Calculated properties

Formula  Symmetry  Theory  Result
Nb6C2ON3  Cm  DFT-HSE06  unit cell volume (Z = 2) 275.8 Å³
Zr2SiGeO8  I-4m2  SevenNet-l3i5+D3(BJ) (machine-learned potential)  unit cell volume 278.1 Å³; number of formula units Z 2; volume per atom 11.59 Å³
RaAl2Br6  R3  r2SCAN+D3(BJ)  unit cell volume (hexagonal axes, 27 atoms) 996.1 Å³
SeAt  P-1  HSE06+D3(BJ)  unit cell volume (Z = 2) 154.7 Å³
LaIrSb  I4$_{1}$md  DFT-r2SCAN  unit cell volume 302.6 Å³; number of atoms in the cell 12; volume per atom 25.21 Å³
Cd$_{2}$ZnSeTe$_{2}$  Imm2  Stillinger-Weber (force field)  unit cell volume 359.1 Å³; number of atoms in the cell 12; volume per atom 29.93 Å³
NdNiGa  Pnma  DFT-r2SCAN  unit cell volume (12 atoms) 226.8 Å³
NiCu$_{3}$  Pmmn  r2SCAN+rVV10  unit cell volume (Z = 2) 88.11 Å³
CuGaSeTe  P3m1  DFT-PBEsol  unit cell volume (4 atoms) 96.46 Å³
BaAg2ZrTe4  Cmm2  DFT-r2SCAN  unit cell volume (Z = 2) 563.7 Å³
Nd$_{3}$InN  Pm-3m  DFT-PBEsol  unit cell volume (5 atoms) 116.4 Å³
HfZr$_{2}$TiPt$_{4}$  P1  DFT-r2SCAN  unit cell volume 146.5 Å³; number of formula units Z 1
CaZrAs  I4/mmm  r2SCAN+rVV10  unit cell volume 275.6 Å³; number of atoms in the cell 12
Sr$_{2}$TiSnO$_{6}$  I4/m  MACE-MPA-0 (machine-learned potential)  unit cell volume (20 atoms) 258.4 Å³
Ca$_{2}$Rh$_{5}$AlSi$_{2}$  P4/mbm  DFT-r2SCAN  unit cell volume 314.4 Å³; number of formula units Z 2
Ag$_{2}$ZnSiSTe$_{3}$  Cm  DFT-PBEsol  unit cell volume 424.5 Å³; number of formula units Z 2
Ta$_{2}$O$_{5}$  Cmmm  DFT-r2SCAN  unit cell volume 194.0 Å³; number of formula units Z 2
SbTaSe$_{4}$  Cmmm  DFT-PBE  unit cell volume (Z = 2) 333.6 Å³
Zn$_{2}$SnHfO$_{6}$  R3  DFT-r2SCAN  unit cell volume (hexagonal axes, 30 atoms) 342.0 Å³
NaRh$_{2}$GaP  I4mm  r2SCAN+rVV10  unit cell volume 162.9 Å³; number of atoms in the cell 10; volume per atom 16.29 Å³
Co$_{2}$AlGe$_{2}$  P-3m1  DFT-HSE06  unit cell volume (Z = 1) 65.05 Å³
Mn$_{3}$Pt$_{20}$P$_{6}$  Fm-3m  DFT-PBE  unit cell volume 1799 Å³; number of atoms in the cell 116
Sr$_{2}$IrCoO$_{6}$  I4/m  DFT-PBE  unit cell volume (Z = 2) 247.5 Å³; volume per atom 12.37 Å³
Al$_{2}$O$_{3}$  C2/c  MACE-MPA-0 (machine-learned potential)  unit cell volume 240.2 Å³; number of atoms in the cell 20; volume per atom 12.01 Å³